DFT results

- monoclinic AlGaO₃, N_O center, 4i site, fractional coordinates 0.5, 0, 0.24, growth regime where this defect forms most readily: r²SCAN with HSE06 band edges ΔEf(q = +1) with the Fermi energy at the VBM 0.92 eV, ΔEf(q = 0) with the Fermi energy at the VBM 2.19 eV, ΔEf(q = -1) with the Fermi energy at the VBM 5.33 eV
- gallium monoarsenide, Cl_As center, at the defect's most favorable μ limit: r²SCAN with HSE06 band edges (remark: further charges may be stable) ΔEf(q = +2) with the Fermi energy at the VBM 0.48 eV, ΔEf(q = +1) with the Fermi energy at the VBM 1.62 eV, ΔEf(q = 0) with the Fermi energy at the VBM 2.56 eV, ΔEf(q = -1) with the Fermi energy at the VBM 4.00 eV, ΔEf(q = -2) with the Fermi energy at the VBM 5.77 eV, ΔEf(q = -3) with the Fermi energy at the VBM 7.45 eV
- orthorhombic scandium(III) molybdate, Sc_Mo center, position 8d, fractional coordinates 0.14, 0.4, 0.38, growth limit with the lowest E_form for this defect: r²SCAN with HSE06 band edges ΔEf(q = +1) with the Fermi energy at the VBM 4.05 eV, ΔEf(q = 0) with the Fermi energy at the VBM 5.88 eV, ΔEf(q = -1) with the Fermi energy at the VBM 8.76 eV, ΔEf(q = -2) with the Fermi energy at the VBM 11.67 eV
- platinum disulphide in R3̄m, rhombohedral, As_S center, at the defect's most favorable μ limit: r²SCAN+rVV10 with HSE06 band edges ΔEf(q = -1) with the Fermi energy at the VBM 2.03 eV
- Pt₂RbS₃ in R3̄m, rhombohedral, Br_S center, at the defect's most favorable μ limit: r²SCAN with HSE06 band edges ΔEf(q = +1) with the Fermi energy at the VBM 1.05 eV, ΔEf(q = 0) with the Fermi energy at the VBM 2.28 eV, ΔEf(q = -1) with the Fermi energy at the VBM 4.14 eV
- tetragonal YNbO4 in I41/a, Mg on Y's site, in the growth that favours it most: r²SCAN with HSE06 band edges ΔEf(q = +1) with the Fermi energy at the VBM 1.26 eV, ΔEf(q = -1) with the Fermi energy at the VBM 3.47 eV
- CdSe₄Zn₃ in P4̄m2, tetragonal, Nd_Cd center, at the defect's most favorable μ limit: r²SCAN+rVV10 with HSE06 band edges ΔEf(q = +1) with the Fermi energy at the VBM 0.19 eV, ΔEf(q = 0) with the Fermi energy at the VBM 2.27 eV
- delafossite AgO₂Sc in R3̄m, rhombohedral, Oᵢ center, μi fixed by the host's decomposition phases: r²SCAN with HSE06 band edges ΔEf(q = -1) with the Fermi energy at the VBM 3.67 eV, ΔEf(q = -2) with the Fermi energy at the VBM 6.12 eV
- SeTe in P1, triclinic, P_Se center, Wyckoff position 1a at (0.73, 0.77, 0.84), chemical potentials most favourable to the defect: r²SCAN+rVV10 with HSE06 band edges (remark: further charges may be stable) ΔEf(q = +3) with the Fermi energy at the VBM 1.41 eV, ΔEf(q = +2) with the Fermi energy at the VBM 1.40 eV, ΔEf(q = +1) with the Fermi energy at the VBM 1.04 eV, ΔEf(q = -1) with the Fermi energy at the VBM 1.20 eV
- GePdS₃ in C2/m, monoclinic, N_S center, 4i site, fractional coordinates 0.13, 0, 0.97, growth regime where this defect forms most readily: r²SCAN+rVV10 with HSE06 band edges ΔEf(q = 0) with the Fermi energy at the VBM 3.22 eV, ΔEf(q = -1) with the Fermi energy at the VBM 4.16 eV
- wurtzite carborundum, N_C center, at the defect's most favorable μ limit: r²SCAN with HSE06 band edges (remark: further charges may be stable) ΔEf(q = +1) with the Fermi energy at the VBM -1.16 eV, ΔEf(q = 0) with the Fermi energy at the VBM 1.95 eV
- 2H-gallium(III) antimonide, Sn_Ga center, at the defect's most favorable μ limit: r²SCAN+rVV10 with HSE06 band edges ΔEf(q = +1) with the Fermi energy at the VBM 0.19 eV, ΔEf(q = 0) with the Fermi energy at the VBM 0.92 eV, ΔEf(q = -1) with the Fermi energy at the VBM 1.87 eV
- bismite (bismuth sesquioxide), Zr_Bi center, 4e site at (0.46, 0.54, 0.72), most favorable growth conditions for the defect: r²SCAN with HSE06 band edges (remark: further charges may be stable) ΔEf(q = +1) with the Fermi energy at the VBM -0.83 eV, ΔEf(q = 0) with the Fermi energy at the VBM 1.91 eV, ΔEf(q = -1) with the Fermi energy at the VBM 4.65 eV
- AlN in P42/mnm, interstitial Al, in the growth that favours it most: r²SCAN with HSE06 band edges ΔEf(q = +3) with the Fermi energy at the VBM -4.07 eV, ΔEf(q = +2) with the Fermi energy at the VBM -0.32 eV, ΔEf(q = +1) with the Fermi energy at the VBM 3.60 eV, ΔEf(q = 0) with the Fermi energy at the VBM 8.33 eV, ΔEf(q = -1) with the Fermi energy at the VBM 13.10 eV, ΔEf(q = -2) with the Fermi energy at the VBM 18.79 eV
- BaLa₂O₄ in Fd3̄m, cubic, Baᵢ center, at the defect's most favorable μ limit: r²SCAN with HSE06 band edges (remark: further charges may be stable) ΔEf(q = +2) with the Fermi energy at the VBM -4.89 eV
- rock-salt SrS in Fm-3m, F on S's site, in the growth that favours it most: r²SCAN+rVV10 with HSE06 band edges ΔEf(q = +1) with the Fermi energy at the VBM -2.14 eV, ΔEf(q = 0) with the Fermi energy at the VBM 1.25 eV